Crystal; Symmetry; System; Method; Result
Mo3V2Ta2; No. 12; -; r2SCAN meta-GGA; "interband ε2 (0.5 eV) 111; interband ε2 (0.75 eV) 65; interband ε2 (1 eV) 39; interband ε2 (1.25 eV) 32; interband ε2 (1.5 eV) 30; interband ε2 (2 eV) 26"
C7H4Br2O; No. 4; -; rVV10; volume 13 Å³ per atom
SnSbO2Br; No. 63; -; r2SCAN shifted to the HSE06 gap; "refractive index at long wavelengths 2.46; electronic permittivity 6.03; refractive index at 589 nm 2.61; birefringence at long wavelengths 0.142; birefringence at 589 nm 0.152; onset of direct absorption at 1 per μm 2.77 eV"
Y2SnS4; Fd-3m; -; r2SCAN+rVV10; bulk modulus 59 GPa
LaPd4In2Sn; R-3m; -; r2SCAN meta-GGA; "interband ε2 (0.5 eV) 68; interband ε2 (0.75 eV) 42; interband ε2 (1 eV) 33; interband ε2 (1.25 eV) 20; interband ε2 (1.5 eV) 16; interband ε2 (2 eV) 7.9"
cubic ScN(100)/cubic CdSe(100) interface; -; -; r2SCAN+rVV10; "work of separation 0.80 J/m²; shortest distance across 2.30 Å; interface dipole -0.84 eV"
Np3LiRb4O12; No. 229; -; r2SCAN shifted to the HSE06 gap; "refractive index at long wavelengths 1.98; electronic permittivity 3.91; refractive index at 589 nm 2.03; Abbe number 24; onset of direct absorption at 1 per μm 4.16 eV; calculated onset above band gap 1.24 eV"
Al2Se3; No. 9; manganese at the aluminum position (MnAl), site 4a at 0 0.07 0; r2SCAN with HSE06 band edges; "unpaired electrons (charge +1) 3; unpaired electrons (charge 0) 4; unpaired electrons (charge -1) 5"
type-I clathrate Cu3Ba4Ge20; -; (111) surface plane, terminated by Ge over Ba and 3 Ge; r2SCAN meta-GGA; work function 3.8 eV
Hg6MgTe7; No. 160; -; r2SCAN meta-GGA; formation energy -0.3 eV per atom
In4AgPd2Ba; No. 166; -; r2SCAN meta-GGA; "mean Bader basin volume (Ba) 31.2 Å³; mean Bader basin volume (Pd) 23.2 Å³; mean Bader basin volume (Ag) 18.1 Å³; mean Bader basin volume (In) 24.4 Å³"
W2Ag2O7; No. 2; vacant tungsten site (VW), site 2i at 0.23 0.25 0.72; r2SCAN with HSE06 band edges; unpaired electrons (charge -6) 0.00